| formula | space group | functional | result | experiment |
|---|---|---|---|---|
| KRbO | P-62m | DFT-r2SCAN | ρ 3.67 g/cm^3; decomposition energy (negative if stable) 24 meV per atom; E<sub>coh</sub> 2.57 eV atom⁻¹ | - |
| RbLiWO4 | Pc | DFT-r2SCAN | ρ 4.25 g/cm^3; decomposition energy (negative if stable) -10 meV per atom; E<sub>coh</sub> 5.50 eV atom⁻¹ | - |
| PbLi<sub>2</sub>Cs<sub>2</sub>O<sub>4</sub> | C2/m | DFT-r2SCAN | ρ 6.38 g/cm^3; E<sub>coh</sub> 3.60 eV atom⁻¹ | - |
| Al<sub>4</sub>Np | Imma | DFT-r2SCAN | ρ 6.04 g/cm^3; decomposition energy (negative if stable) -13 meV per atom; E<sub>coh</sub> 4.06 eV atom⁻¹; D(E<sub>F</sub>) 0.33 per eV per atom | density 6.037 g/cm³ (X-ray density) |